InGa3P2As2 (space group P3m1), at 4 GPa by LDA => minimum optical phonon frequency ω_min at the Γ point (imaginary modes negative) 42.37 cm⁻¹
Zr5Ta (space group P-62m, #189) by EAM (force field) => minimum optical phonon frequency ω_min at the Γ point (imaginary modes negative) 72.97 cm⁻¹
L21 MnNi2Al by MACE-MPA-0 (machine-learned potential) => minimum optical phonon frequency ω_min at the Γ point (imaginary modes negative) 180.8 cm⁻¹
CdAs2 (space group I4_122, #98) by PET-OMAD-S (machine-learned potential) => minimum optical phonon frequency ω_min at the Γ point (imaginary modes negative) 45.61 cm⁻¹
B3As2Sb (space group Imm2) by r2SCAN => minimum optical phonon frequency ω_min at the Γ point (imaginary modes negative) 147.3 cm⁻¹, average κ_L at 300 K 283.6 W/(m·K), mean κ_lat of the monoisotopic crystal at T = 300 K 353.9 W/(m·K)
Hg2SSe (space group I-42d, #122) by PBEsol => minimum optical phonon frequency ω_min at the Γ point (imaginary modes negative) 20.18 cm⁻¹, average κ_L at 300 K 1.034 W/(m·K), κ_L perpendicular to c at 300 K 1.028 W/(m·K), c-axis lattice thermal conductivity at 300 K 1.046 W/(m·K), mean κ_lat of the monoisotopic crystal at T = 300 K 1.037 W/(m·K)
Ti3Zn2N (space group P4_132, #213) by PBEsol => minimum optical phonon frequency ω_min at the Γ point (imaginary modes negative) 120.6 cm⁻¹
Zr3GeO8 (space group I-42m, #121), sheared by +0.75% between the [001] and [110] axes by PBEsol => minimum optical phonon frequency ω_min at the Γ point (imaginary modes negative) 135.3 cm⁻¹, relative permittivity ε_r (electronic contribution, averaged over directions) 5.252, directionally averaged long-wavelength refractive index 2.292
LaSeF (space group R-3m, #166) by PBEsol => minimum optical phonon frequency ω_min at the Γ point (imaginary modes negative) 24.90 cm⁻¹, relative permittivity ε_r (electronic contribution, averaged over directions) 5.424, average κ_L at 300 K 3.408 W/(m·K), κ_L perpendicular to c at 300 K 3.677 W/(m·K), c-axis lattice thermal conductivity at 300 K 2.870 W/(m·K), mean κ_lat of the monoisotopic crystal at T = 300 K 3.427 W/(m·K)
MnP-type PdSi (space group Pnma), -3.6% uniaxial strain along [001] by HSE06 => minimum optical phonon frequency ω_min at the Γ point (imaginary modes negative) 90.05 cm⁻¹
Sc6NiRu2Ir3 (space group C2/m, #12) by CHGNet 0.3.0 (machine-learned potential) => minimum optical phonon frequency ω_min at the Γ point (imaginary modes negative) -41.30 cm⁻¹
B2NP (space group R3m, #160), (0001) biaxial strain, ε = -0.75% by SevenNet-l3i5 (machine-learned potential) => minimum optical phonon frequency ω_min at the Γ point (imaginary modes negative) 178.4 cm⁻¹
Ir3Zn (space group P4/mmm) by SevenNet-l3i5 (machine-learned potential) => minimum optical phonon frequency ω_min at the Γ point (imaginary modes negative) 85.99 cm⁻¹
Mg2Cd4S3Se3 (space group P3m1, #156), (0001) biaxial strain, ε = +1% by PBEsol => minimum optical phonon frequency ω_min at the Γ point (imaginary modes negative) 24.06 cm⁻¹
ecandrewsite (ZnTiO3), +0.75% [0001] uniaxial strain by r2SCAN => minimum optical phonon frequency ω_min at the Γ point (imaginary modes negative) 135.8 cm⁻¹, relative permittivity ε_r (electronic contribution, averaged over directions) 5.301, directionally averaged long-wavelength refractive index 2.303, n_e − n_o -0.219
MgZnSe2 (space group R3m, #160), pressurized to 1.5 GPa by PBEsol => minimum optical phonon frequency ω_min at the Γ point (imaginary modes negative) 46.42 cm⁻¹, average κ_L at 300 K 10.91 W/(m·K), κ_L perpendicular to c at 300 K 11.42 W/(m·K), c-axis lattice thermal conductivity at 300 K 9.875 W/(m·K), mean κ_lat of the monoisotopic crystal at T = 300 K 11.39 W/(m·K)
LaNi4Ga (space group Cmmm, #65) by PBEsol => minimum optical phonon frequency ω_min at the Γ point (imaginary modes negative) 97.65 cm⁻¹, EPC constant λ 0.152, electronic mean free path at T = 300 K 11.96 nm
Mo2Rh (space group Fd-3m) by HSE06 => minimum optical phonon frequency ω_min at the Γ point (imaginary modes negative) 67.51 cm⁻¹
TiNiCoAl (space group F-43m, #216), pressurized to 8 GPa by BEEF-vdW => minimum optical phonon frequency ω_min at the Γ point (imaginary modes negative) 176.2 cm⁻¹
Au2Cd3 (space group P-3m1, #164) by PBEsol => minimum optical phonon frequency ω_min at the Γ point (imaginary modes negative) 60.03 cm⁻¹
Cd3Hg3Se5Te (space group P3m1, #156) by PET-OMAD-S (machine-learned potential) => minimum optical phonon frequency ω_min at the Γ point (imaginary modes negative) 14.91 cm⁻¹
ZrRuRhGa (space group F-43m, #216) by HISS => minimum optical phonon frequency ω_min at the Γ point (imaginary modes negative) 188.2 cm⁻¹
Cu2BeSiS3Se (space group Cm) by PBEsol => minimum optical phonon frequency ω_min at the Γ point (imaginary modes negative) 98.74 cm⁻¹
CaLa2Li3 (space group P4/mmm, #123) by HSE06 => minimum optical phonon frequency ω_min at the Γ point (imaginary modes negative) 42.40 cm⁻¹